Calculated properties

At the GGA-PBEsol level, Pb2GeTe3 (space group Immm, #71) shows a formation energy per atom of -0.25 eV per atom.

According to r2SCAN meta-GGA, Zr3PtP (space group Cmcm, #63) has a formation energy per atom of -1.12 eV per atom.

According to r2SCAN meta-GGA, ordered Hf0.8Ti0.2N (space group R-3m, #166) has a formation energy per atom of -1.88 eV per atom.

At the r2SCAN meta-GGA level, CaCo2 (space group Fd-3m, #227) shows a formation energy per atom of 0.18 eV per atom.

When CaTiO3 (Pnma) is measured, the formation enthalpy is -1660.6 kJ/mol (298 K). According to r2SCAN meta-GGA, CaTiO3 (space group R-3, #148) has a formation energy per atom of -3.40 eV per atom.

According to r2SCAN+rVV10, Tl2Sc2PaS6 (space group C2/m) has a formation energy per atom of -1.66 eV per atom.

According to PET-MAD-S 1.6 (machine-learned potential), BaScAuTe3 (space group P21/m, #11) has a formation energy per atom of -1.35 eV per atom.

According to r2SCAN meta-GGA, PbSb2O6 (space group P-31m, #162) has a formation energy per atom of -1.63 eV per atom.

At the PET-OMat-S (machine-learned potential) level, YTi2Ru3 (space group P4/mmm, #123) shows a formation energy per atom of -0.55 eV per atom.

According to GGA-PBEsol, ordered CaGa2Sn0.75Ge0.25 (space group I4/mmm, #139) has a formation energy per atom of -0.36 eV per atom.

According to GGA-PBEsol, HgWF6 (space group R-3) has a formation energy per atom of -2.29 eV per atom.

In experiments on Mn3Si (Fm-3m), the formation enthalpy is -110.5 kJ/mol (cubic, 298 K). According to HSEsol, Mn3Si (space group Fm-3m, #225) has a formation energy per atom of -0.08 eV per atom.

According to SevenNet-0 (machine-learned potential), Mn2NbS4 (space group C2/m, #12) has a formation energy per atom of -0.70 eV per atom.

At the DFT-LDA level, SrMg4SO4 (space group C2/m, #12) (remark: doubtful: it includes the strain energy of another functional's geometry) shows a formation energy per atom of -2.62 eV per atom.

According to r2SCAN+rVV10, CdGa4Sb4S (space group R3m, #160) has a formation energy per atom of -0.31 eV per atom.

At the r2SCAN meta-GGA level, Nb3Ge5As (space group C2) shows a formation energy per atom of -0.33 eV per atom.

In experiments on Mg2SiO4 (Fd-3m), the formation enthalpy is -3.1492 eV/atom (ringwoodite, 298 K). According to MACE-MPA-0+D3(BJ) (machine-learned potential), ringwoodite (Mg2SiO4) has a formation energy per atom of -3.00 eV per atom.

At the RPA@r2SCAN level, MgGeN2 (space group R-3m, #166) shows a formation energy per atom of -0.47 eV per atom.

According to GGA-PBEsol, Ni3CuAl2 (space group P3m1, #156) has a formation energy per atom of -0.19 eV per atom.

At the N12 level, LuCuSi (space group P63/mmc) (remark: doubtful: it includes the strain energy of another functional's geometry) shows a formation energy per atom of -0.73 eV per atom.

According to r2SCAN meta-GGA, Na3Y3PtO8 (space group R-3m, #166) has a formation energy per atom of -2.57 eV per atom.

At the DFT-LDA level, NaKSe (space group R-3m, #166) shows a formation energy per atom of -0.68 eV per atom.

At the r2SCAN meta-GGA level, AgGa(SeO3)2 (space group Pnma, #62) shows a formation energy per atom of -1.04 eV per atom.

At the r2SCAN meta-GGA level, Ba3Pt2Cu (space group Pnma, #62) shows a formation energy per atom of -0.62 eV per atom.

According to r2SCAN meta-GGA, ordered In0.8Ga0.2 (space group P-1, #2) has a formation energy per atom of 0.04 eV per atom.

According to r2SCAN meta-GGA, Cs2MgH4 (space group I4/mmm, #139) has a formation energy per atom of -0.33 eV per atom.

According to r2SCAN+rVV10, Ir10B3Sb3 (space group P-1, #2) (spin-unpolarized) has a formation energy per atom of -0.10 eV per atom.

According to r2SCAN meta-GGA, Mn7Co (space group Im-3m, #229) has a formation energy per atom of -0.02 eV per atom.

According to r2SCAN meta-GGA, Nb4CuC2S (space group P-6m2, #187) has a formation energy per atom of -0.61 eV per atom.

According to HSE06 hybrid DFT, Sr3LaO4 (space group C2/m, #12) has a formation energy per atom of -2.73 eV per atom.

According to r2SCAN+rVV10, BSe2 (space group P21/c, #14) has a formation energy per atom of -0.17 eV per atom.

According to r2SCAN meta-GGA, ScSn2 (space group Cmcm, #63) has a formation energy per atom of -0.47 eV per atom.